First-principles data

Within hybrid DFT (HSE06), CdLaPTe (No. 166) is found to have a theoretical band gap of 0.97 eV. Holes in Rb2TiSi3O9 (P63/m) was studied in HSE06+SOC, where its Seebeck coefficient at 300 K (doping 1e+18 per cm³) equals 745 μV/K, its Seebeck coefficient at 300 K (doping 1e+19 per cm³) equals 547 μV/K, its Seebeck coefficient at 300 K (doping 1e+20 per cm³) equals 349 μV/K and its Seebeck coefficient at 300 K (doping 1e+21 per cm³) equals 162 μV/K. Within hybrid DFT (HSE06), F on S's site in spinel Y2MgS4 (Fd-3m) (remark: further charges may be stable) is found to have a transition level above valence band (+1/0) of 2.74 eV and a transition level below conduction band (+1/0) of 0.04 eV. Within DFT (PBEsol), scandium monotelluride (No. 194) (biaxially strained by +1.6% in the (0001) plane, cell otherwise fixed) is found to have a lowest optical phonon at the zone centre (negative if imaginary) of 73.49 cm⁻¹. Within hybrid DFT (HSE06), manganese(III) carbonate (No. 1) is found to have a theoretical least direct gap of 2.42 eV. Bi2SnBa5 (No. 62) was studied in r2SCAN+SOC, where its valence spin splitting equals 0.00 meV, its valence spin splitting coefficient α equals 0.00 eV Å, its conduction spin splitting equals 0.00 meV and its conduction spin splitting coefficient α equals 0.00 eV Å. A Te antisite on the Ge site in ordered Sn0.5Ge0.5Te (No. 160) (defect formation energy minimized over growth conditions) was studied in r2SCAN+rVV10 with HSE06 band edges (remark: further charges may be stable), where its formation energy with Fermi level at valence band top (charge +2) equals 1.51 eV and its formation energy with Fermi level at valence band top (charge 0) equals 0.83 eV. Within DFT (r2SCAN), Tl6Sc5 (No. 71) is found to have a theoretical band gap with spin-orbit coupling of 0.00 eV. Holes in tetragonal AuCsBr3 perovskite was studied in HSE06+SOC, where its Seebeck coefficient at 900 K (doping 1e+18 per cm³) equals 178 μV/K, its Seebeck coefficient at 900 K (doping 1e+19 per cm³) equals 396 μV/K, its Seebeck coefficient at 900 K (doping 1e+20 per cm³) equals 228 μV/K and its Seebeck coefficient at 900 K (doping 1e+21 per cm³) equals 78 μV/K. Nb2Ta2AsN3 (No. 25) was studied in PET-OMat-S (machine-learned potential), where its formation energy equals -0.79 eV per atom. lithium ytterbium tetraphosphate (No. 15) was studied in DFT (r2SCAN), where its field gradient Vzz (Li) equals -0.179 ×10²¹ V/m², its field gradient's asymmetry (Li) equals 0.33, its quadrupole coupling size (Li) equals 0.173 MHz and its highest NQR line (Li) equals 0.088 MHz. Within r2SCAN+rVV10, Tl3K2Br5 (No. 12) is found to have a field gradient Vzz (K) of -0.178 ×10²¹ V/m², a field gradient's asymmetry (K) of 0.68, a quadrupole coupling size (K) of 0.260 MHz and a highest NQR line (K) of 0.140 MHz. MgCoTeO6 (P-31c) (at 300 K) was studied in r2SCAN+U, where its frequency below which heat is carried (50%) equals 86 cm-1 and its frequency below which heat is carried (90%) equals 185 cm-1. Within hybrid DFT (HSE06), C7H5BrO3 (No. 2) is found to have a theoretical least direct gap of 3.64 eV and a theoretical band gap with spin-orbit coupling of 3.61 eV. Within DFT (r2SCAN), the (10-11) surface of CoPd3S (R-3c) is found to have a surface energy of 1.09 J/m². Within r2SCAN+SOC, TiMnRuRh (F-43m) is found to have an orbital moments (spins along [1 −1 1], Ti) of -0.004 μB and an orbital moments (spins along [110], Ti) of -0.001 μB. half-Heusler SnAuY (No. 216) (T/K = 600) was studied in DFT (r2SCAN), where its median free path (heat carriers) equals 37 nm, its median speed (heat carriers) equals 2.1 km/s and its median lifetime (heat carriers) equals 15 ps. Within hybrid DFT (HSE06), CoRh3 (No. 221) is found to have a theoretical band gap of 0.00 eV. Ba2GeSb2 (No. 12) was studied in r2SCAN+rVV10, where its mean Bader basin volume (Ba) equals 29.5 Å³, its mean Bader basin volume (Ge) equals 27.1 Å³ and its mean Bader basin volume (Sb) equals 44.2 Å³. Within DFT (r2SCAN), LaGe3 (No. 166) is found to have a states at the Fermi level per eV per atom of its element (La 5d) of 0.36, a states at the Fermi level per eV per atom of its element (La 4f) of 0.17, a states at the Fermi level per eV per atom of its element (Ge 4s) of 0.051 and a states at the Fermi level per eV per atom of its element (Ge 4p) of 0.32. Th3PuN6 (P-1) was studied in DFT (r2SCAN), where its net magnetic moment equals 0.00 μB per atom. Within r2SCAN0, pyrochlore neodymium stannate (remark: 4f moments left out) is found to have a net magnetic moment of 0.00 μB per atom. Within hybrid DFT (HSE06), Mn4P6ON12 (No. 217) is found to have a theoretical band gap of 4.30 eV. Within hybrid DFT (HSE06), Ti2SnCGe2 (No. 119) (remark: doubtful: it relaxed to a cell whose proportions differ from the given one's by over 8%) is found to have a volume of 20.6 Å³ per atom. Within DFT (r2SCAN), Al3Ti5Hf (No. 193) is found to have a volume of 17.1 Å³ per atom. Within DFT (r2SCAN), SnBiSbO6 (No. 163) is found to have an energy above hull of 29 meV/atom, a cohesive energy of 4.40 eV/atom, a density of 7.34 g/cm³ and a formation energy with spin-orbit coupling of -1.536 eV/atom. Within DFT (r2SCAN), Ir2Ni (No. 71) is found to have a net magnetic moment of 0.00 μB per atom. A substitutional O impurity at the P site in Zn2Si2AsP3 (No. 5) (Wyckoff site 4c, atomic coordinates 0.25, 0.76, 0.27) was studied in r2SCAN with HSE06 band edges, where its emission width at 300 K (hole capture at charge -1) equals 0.45 eV. IrOCl3 (No. 136) was studied in r2SCAN+rVV10, where its sizes of spin moments (with spin-orbit coupling, Ir) equals 0.04 μB. Within r2SCAN+rVV10 with HSE06 band edges, RuGe(100) contacted by Mo3Al2C(100) (remark: this method failed a lab check: a barrier's change between two metals on one substrate) is found to have an electron barrier of 0.34 eV and a hole barrier of 0.21 eV. Within DFT (r2SCAN), tricalcium phosphate (No. 14) is found to have a mean Bader basin volume (Ca) of 13.2 Å³, a mean Bader basin volume (P) of 2.8 Å³ and a mean Bader basin volume (O) of 18.5 Å³. Within DFT (r2SCAN), Mo9Ge (No. 85) is found to have a formation energy of 0.00 eV per atom.